Simulation summary

Within r2SCAN + spin-orbit coupling, FeNiPt (space group Cm) is found to have a spin magnetisation of 1.29 T.
Within r2SCAN, Ni₂HfGa (space group P6₃/mmc) is found to have a mean interband ε2 from 800 to 2500 nm of 23.